DFT results

crystal	space group	system	theory	result
LaThSc$_2$Sb$_4$	R$\bar{3}$m	spin-orbit: if heavy	Eliashberg theory (on r2SCAN's linear response, with PBEsol's spin-orbit correction)	superconducting temperature by isotropic Eliashberg theory in r2SCAN, with any correction for spin-orbit coupling 0.0 K; superconducting temperature by anisotropic Eliashberg theory in r2SCAN, with any correction for spin-orbit coupling 0.0 K; electron-phonon coupling λ in r2SCAN, with any correction for spin-orbit coupling 0.19; logarithmic mean energy of the phonons that couple in r2SCAN, with any correction for spin-orbit coupling 13.4 meV; Sommerfeld coefficient γ in r2SCAN, with any correction for spin-orbit coupling 6.94 mJ/(mol K²); product of λ and the phonons' mean square energy 51 meV²
BaMnMo2O8	R-3	-	r2SCAN+U	shear modulus 23.7 GPa; Young's modulus 61.0 GPa; Poisson ratio 0.29; density 4.79 g/cm³; hydrostatic bulk modulus 46.5 GPa; universal anisotropy index 1.8
CeP$_6$N$_{12}$H$_4$	Fmm2	-	HSE	calculated band gap 0.17 eV
CdZn$_{15}$Ge$_{16}$O$_{48}$	R3	-	r2SCANh	volume 9.9 Å³ per atom
Na$_5$LaW$_4$O$_{16}$	I4$_1$/a	Hg-on-Na substitution (6-fold site), 1 in 10	r2SCAN+rVV10	calculated widest gap near the Fermi level 2.289 eV; calculated gap between filled and empty levels 0.634 eV
TiRuPtCu	Pmmm	-	r²SCAN	field gradient Vzz (Ti) -1.39 ×10²¹ V/m²; field gradient's asymmetry (Ti) 0.45; quadrupole coupling size (Ti) 8.28 MHz; highest NQR line (Ti) 1.74 MHz; field gradient Vzz (Ru) -8.43 ×10²¹ V/m²; field gradient's asymmetry (Ru) 0.52
PdTe	Fm$\bar{3}$m	-	r²SCAN	mean Bader basin volume (Pd) 18.5 Å³; mean Bader basin volume (Te) 24.7 Å³
C13H9BF2N2O	Cc	-	r2SCAN+rVV10	electrons per atom (filled shells, C 2p) 2.7; band centre from the valence band top (filled shells, C 2p) -4.83 eV; electrons per atom (filled shells, H 1s) 0.7; band centre from the valence band top (filled shells, H 1s) -6.49 eV; electrons per atom (filled shells, B 2p) 1.1; band centre from the valence band top (filled shells, B 2p) -6.87 eV